{"compound": "calcium titanate (CaTiO3)", "space_group": "P4mm, No. 99", "measured": "CaTiO3 (Pnma): formation enthalpy -1660.6 kJ/mol, or -3.4422 eV/atom (298 K)", "method": "r2SCAN", "formation energy from the elements [eV/atom]": -3.39}